Simulation summary

Within PET-OMAD-S (machine-learned potential), monoclinic PdLa4PS2 (space group P2/m) is found to have a volume of the unit cell of 206.4 Å³, a number of formula units Z of 1 and a volume per atom of 25.80 Å³.